Sr4Nb3MoO12 (Im-3m) was studied in r2SCAN+U, where its absorption of a small sphere in water (400 to 700 nm) equals 15 μm²/μm³ and its absorption of a small sphere in water (700 to 1350 nm) equals 16 μm²/μm³.

Within r2SCAN meta-GGA, Mg2Rh3Bi (P-3m1) is found to have a mean Bader charge (Mg) of 1.60 e, a mean Bader charge (Rh) of -1.17 e and a mean Bader charge (Bi) of 0.31 e.

Eu2F5 (C2/c) was studied in r2SCAN meta-GGA, where its magnetisation equals 1.50 T and its spin polarisation at Fermi level equals 100 %.

MnNi2Mg3 (P4/mmm) was studied in DFT (PBEsol) (remark: not the ground state), where its density of states within about 0.4 eV of the Fermi level equals 0.628 states/eV per atom, its highest zone-centre vibration of the computed cell equals 305.4 cm⁻¹ and its largest spin moment on one atom equals 3.382 μB.

HfMo2(110) deposited on CuInS2(110) was studied in r2SCAN+rVV10 with HSE06 band edges (remark: this method failed a lab check: a barrier's change between two metals on one substrate), where its electron barrier equals 0.17 eV and its hole barrier equals 1.02 eV.

Sn6SbTe3S2 (C2/m, monoclinic) was studied in r2SCAN+rVV10, where its density equals 6.25 g/cm³.

Within r2SCAN+rVV10, InSiTe (R-3m) (at 300 K) is found to have a cubic forces at classical thermal displacements percent of harmonic of 17, a four phonon percent of heat carrying phonons scattering of 25 and a tunnelling percent of conductivity of 0.00.

Within r2SCAN+rVV10, Ca2BaAs2 (P-3m1, trigonal) is found to have a shear modulus of 23.2 GPa, a Young's modulus of 58.2 GPa, a Poisson ratio of 0.26, a density of 3.75 g/cm³, a hydrostatic bulk modulus of 39.5 GPa and a universal anisotropy index of 0.42.

Na on Zn's site next to interstitial Li in wurtzite ZnO (P63mc) was studied in HSE06 hybrid DFT, where its net spin moment (charge 0) equals 0 μB.

CaLi2GeO4 (I-42m, tetragonal) (at 600 K) was studied in r2SCAN meta-GGA, where its lattice thermal conductivity equals 3.7 W/(m K), its isotopically pure lattice thermal conductivity equals 3.7 W/(m K), its lattice thermal conductivity in 100 nm grains equals 3.3 W/(m K), its lattice thermal diffusivity equals 1.0 mm²/s, its isochoric heat capacity equals 3.51 MJ/(m³ K) and its heat capacity weighted anharmonic linewidth percent of frequency equals 4.7.

Within r2SCAN+D3(BJ)-ATM, ordered MoS1.25Se0.75 (Cm, monoclinic) is found to have a computed band gap of 0.95 eV.

Within r2SCAN + spin-orbit coupling, 3R-CaSi2 (R-3m, rhombohedral) (remark: The undoped crystal's own electrons and holes change the coefficient by 10 μV/K or more up to 10²⁰ per cm³ at 300 K, up to 10²¹ at 600 K and up to 10²¹ at 900 K, and the second set's often at heavier doping and lower temperature too. Those values, of which some even have their sign reversed, hang on the overlap, and on giving electrons and holes the same relaxation time. r2SCAN can close a real gap) is found to have a undoped Seebeck coefficient with scattering by density of states (300 K) of 35 μV/K, a undoped Seebeck coefficient with scattering by density of states (600 K) of 70 μV/K and a undoped Seebeck coefficient with scattering by density of states (900 K) of 70 μV/K.